With PBEsol, we obtain for Li2CuAs (space group F-43m, cubic) a unit-cell volume (16 atoms) of 206.1 Å³.
Calculations on Cd3Be3S5Se (space group P3m1, trigonal) with PBEsol yield a unit cell volume of 235.9 Å³ and a number of atoms in the cell of 12.
Calculations on SrFeF4 (space group Cmc21, orthorhombic) with PBE+U yield a volume of the unit cell (24 atoms) of 358.8 Å³ and a volume per atom of 14.95 Å³.
With PBEsol, we obtain for cubic AgNbO3 a cell volume (Z = 1) of 61.62 Å³ and a volume per atom of 12.32 Å³.
Calculations on antifluorite Na2Se (space group Fm-3m) with r²SCAN yield a unit-cell volume (Z = 4) of 310.3 Å³.
With LAK, we obtain for K2Au2HfTe4 (space group C222) a unit cell volume (18 atoms) of 615.2 Å³.
Calculations on In6GaNAs6 (space group R3m, rhombohedral) with r²SCAN yield a conventional cell volume (hexagonal axes, Z = 3) of 1096 Å³ and a volume per atom of 26.10 Å³.
With GFN1-xTB (tight binding), we obtain for In2Ga2AlP5 (space group F222, orthorhombic) a unit cell volume (40 atoms) of 938.0 Å³.
With rev-vdW-DF2, we obtain for BiInTe3 (space group P3m1) a volume of the unit cell of 182.8 Å³ and a number of formula units Z of 1.
With MACE-MPA-0 (machine-learned potential), we obtain for CaCuCN (space group P4/nmm, tetragonal) a unit cell volume of 95.30 Å³ and a number of formula units Z of 2.
Calculations on MgC2 (space group P42/mnm, tetragonal) with vdW-DF-cx yield a unit cell volume (6 atoms) of 77.08 Å³ and a volume per atom of 12.85 Å³.
Calculations on Sc4NiCu3 (space group P4/mmm, tetragonal) with r²SCAN yield a unit-cell volume of 132.8 Å³ and a number of formula units Z of 1.
With PBE, we obtain for Lu2SeS (space group P4/mmm, tetragonal) a conventional cell volume (4 atoms) of 83.93 Å³ and a volume per atom of 20.98 Å³.
With LAK, we obtain for In2Ga2SeTe3 (space group Fmm2) a cell volume V (32 atoms) of 1063 Å³.
With PET-OMat-S (machine-learned potential), we obtain for Mg3Y3PdSi2 (space group P-62m, hexagonal) a unit-cell volume of 193.5 Å³ and a number of atoms in the cell of 9.
Calculations on HfO2 (space group P42/nmc, tetragonal) with PBEsol yield a unit-cell volume of 65.46 Å³, a number of formula units Z of 2 and a volume per atom of 10.91 Å³.
With LDA, we obtain for LaRh2B2C (space group I4/mmm, tetragonal) a conventional cell volume (12 atoms) of 149.6 Å³ and a volume per atom of 12.46 Å³.
Calculations on RbFeO2 (space group Pna21, orthorhombic) with r2SCAN+U yield a unit cell volume of 275.8 Å³, a number of atoms in the cell of 16 and a volume per atom of 17.24 Å³.
With EAM (force field), we obtain for Ti4Ni5Ag3Al4 (space group P-43m, cubic) a cell volume of 250.9 Å³, a number of atoms in the cell of 16 and a volume per atom of 15.68 Å³.
Calculations on SrCaIr2In8 (space group Pmm2, orthorhombic) with PET-OMat-S (machine-learned potential) yield a volume of the unit cell of 291.7 Å³, a number of formula units Z of 1 and a volume per atom of 24.31 Å³.
With PET-MAD-S 1.6 (machine-learned potential), we obtain for TaNbPd6 (space group P21/m, monoclinic) a unit cell volume (16 atoms) of 244.6 Å³.
Calculations on La2Zn2Ge (space group C2/m, monoclinic) with r²SCAN yield a unit cell volume of 505.4 Å³ and a number of formula units Z of 4.
With r²SCAN, we obtain for Pt2Te (space group P63/mmc) a unit cell volume (Z = 2) of 117.4 Å³.
With r²SCAN, we obtain for Li2ZrF6 (space group P-31m) a unit cell volume (9 atoms) of 98.54 Å³.
With r²SCAN, we obtain for Na7GdBe8GaO4(AsO4)7 (space group C2) a unit cell volume (Z = 2) of 1365 Å³ and a volume per atom of 12.19 Å³.
With PET-OMat (a learned potential that was trained on PBE), at its own relaxed structure and not DFT's, we obtain for WAl4 (space group Cm, monoclinic) a unit cell volume of 483.3 Å³ and a number of formula units Z of 6.
Calculations on NaCuF4 (space group I4/mcm) with r²SCAN yield a unit cell volume of 286.8 Å³, a number of formula units Z of 4 and a volume per atom of 11.95 Å³.
With PBE, we obtain for Ga4AlAsP2Sb2 (space group Cm, monoclinic) a volume of the unit cell of 495.2 Å³, a number of formula units Z of 2 and a volume per atom of 24.76 Å³.
Calculations on Ba4ZrSn2RuO12 (space group R-3m, rhombohedral) with r²SCAN yield a unit-cell volume (hexagonal axes, 60 atoms) of 900.5 Å³.
With r²SCAN, we obtain for Co4Al (space group I4/m, tetragonal) a unit cell volume (Z = 2) of 113.5 Å³.
With vdW-DF3-opt2, we obtain for Ag7Al (space group Pmmm) a volume of the conventional unit cell (Z = 1) of 135.9 Å³ and a volume per atom of 16.99 Å³.
With PET-MAD-S 1.6 (machine-learned potential), we obtain for Cd3F2Br3Cl (space group Fmm2, orthorhombic) a cell volume V (Z = 4) of 1053 Å³ and a volume per atom of 29.26 Å³.